Simulation summary

Al0.54Hf0.46O1.03N0.46 glass was studied in r2SCAN+rVV10 (remark: a learned potential made the glass), where its high-frequency dielectric constant equals 4.32 and its ε(0) equals 15.1.
Within r2SCAN+rVV10, amorphous Bi46Ga40Te14 oxide (remark: a learned potential made the glass) is found to have a high-frequency dielectric constant of 4.42 and an ε(0) of 19.6.
Within r2SCAN+rVV10, Al2O3–SiO2–CaO glass (56.2 mol% Al2O3, 28.1 mol% SiO2, 15.6 mol% CaO) (remark: a learned potential made the glass) is found to have a high-frequency dielectric constant of 2.68 and an ε(0) of 8.40.
La2O3–Ga2O3–Nb2O5 glass (43 mol% La2O3, 37 mol% Ga2O3, 20 mol% Nb2O5) was studied in r2SCAN+rVV10 (remark: a learned potential made the glass), where its high-frequency dielectric constant equals 3.99 and its ε(0) equals 19.4.